Simulation summary

Crystal & Symmetry & Method & Formation energy [eV/atom] \\
\hline
Tl3ThNp2Te6 & #12 & r2SCAN+rVV10 & -1.0 \\